First-principles data

trigonal HfMg2Rh3 [P-3m1, No. 164] by DFT-r2SCAN -> unit cell volume 185.6 Å³, number of atoms in the cell 12